Computed values

Within HSE06 with spin–orbit coupling, hole transport in Cu1 In1 S4 Sn1 (space group Imma) is found to have a thermoelectric power (TEP) at 900 K with doping of 1e+18 per cubic centimetre of 776 uV/K, a thermoelectric power (TEP) at 900 K with doping of 1e+19 per cubic centimetre of 605 uV/K, a thermoelectric power (TEP) at 900 K with doping of 1e+20 per cubic centimetre of 407 uV/K and a thermoelectric power (TEP) at 900 K with doping of 1e+21 per cubic centimetre of 208 uV/K.
Au1 Y1 (space group Cmcm) was studied in SCAN+rVV10, where its calculated VBM–CBM gap equals 0.0 eV.
the rhombohedral MgCN2(11-20)/tetragonal SnO2(101) heterointerface, coincidence cell 3 was studied in r2SCAN+rVV10 with HSE06 band edges, where its band offset VBM(MgCN2) − VBM(SnO2) equals 1.40 eV and its band offset CBM(MgCN2) − CBM(SnO2) equals 3.57 eV.
Al24 Pt9 Y4 (space group P-1) was studied in r2SCAN meta-GGA, where its Bader volume averaged over Y sites equals 15.6 Å3, its Bader volume averaged over Pt sites equals 38.2 Å3 and its Bader volume averaged over Al sites equals 9.1 Å3.